Computed values

TbGdNa2O4 (I-4m2, #119) by r2SCAN -> volume of the unit cell 223.4 Å³, number of atoms in the cell 16
cubic tricesium hexafluoroaluminate by r2SCAN -> unit cell volume 795.6 Å³, number of atoms in the cell 40
WCaBa2Se6 (I4/m, #87) by PET-MAD-S 1.6 (machine-learned potential) -> unit cell volume (20 atoms) 570.8 Å³
orthorhombic Sb2Se3 (Pnma) by PBE -> unit-cell volume (Z = 4) 598.4 Å³
VHf2N3 (P-3m1, #164) by r2SCAN -> volume of the conventional unit cell 65.58 Å³, number of formula units Z 1, volume per atom 10.93 Å³
TiHfPb2O6 (Amm2, #38) by PBE -> cell volume V 280.1 Å³, number of formula units Z 2, volume per atom 14.00 Å³
CuLi2F4 (Pc, #7) by r2SCAN -> unit cell volume 141.1 Å³, number of atoms in the cell 14
CuAu-type BiLi by PBE -> volume of the unit cell (2 atoms) 47.95 Å³, volume per atom 23.98 Å³
calcite-type zinc(II) carbonate by PBEsol -> conventional cell volume (hexagonal axes, Z = 6) 279.3 Å³
Ga4In (P4/nbm, #125) by PBEsol -> unit cell volume 203.1 Å³, number of atoms in the cell 10
BiInAu3Ag (P-6m2, #187) by PET-OMat-S (machine-learned potential) -> volume of the unit cell (Z = 1) 128.6 Å³, volume per atom 21.44 Å³
stannite CZGSe (I-42m, #121) by r2SCAN+rVV10 -> volume of the unit cell (Z = 2) 343.4 Å³
ZrTi4Se10 (P-3m1) by rVV10 -> unit cell volume 346.4 Å³, number of atoms in the cell 15, volume per atom 23.09 Å³
Pt2NCl (P42, #77) by PBE -> volume of the conventional unit cell (Z = 4) 336.0 Å³
Ti6AlBi2 (P-62m) by r2SCAN -> cell volume (9 atoms) 172.6 Å³
Nb2CuS4 (R3m, #160) by r2SCAN -> conventional cell volume (hexagonal axes) 379.1 Å³, number of formula units Z 3
Pb2SnBa6Ge3 (C2, #5) by PET-OMat-S (machine-learned potential) -> unit cell volume 919.8 Å³, number of atoms in the cell 24
Pd2TiHf3 (P4mm, #99) by r2SCAN -> cell volume V (6 atoms) 110.7 Å³
InNaRb2Cl4 (P2/m, #10) by PET-MAD-S 1.6 (machine-learned potential) -> volume of the conventional unit cell (Z = 1) 251.9 Å³
Al2Nd2SrO7 (I4/mmm, #139) by HSE06 -> conventional cell volume 279.1 Å³, number of atoms in the cell 24
Cr3V (Immm, #71) by BEEF-vdW -> conventional cell volume (Z = 2) 95.57 Å³
IrFeMoSi (R3m, #160) by r2SCAN -> volume of the unit cell (hexagonal axes) 158.9 Å³, number of formula units Z 3, volume per atom 13.24 Å³
Y10Ge3Si3 (P-62m) by PET-OMAD-S (machine-learned potential) -> unit-cell volume 385.3 Å³, number of formula units Z 1, volume per atom 24.08 Å³
NiCoB (Ima2, #46) by PBE -> unit cell volume 104.2 Å³, number of formula units Z 4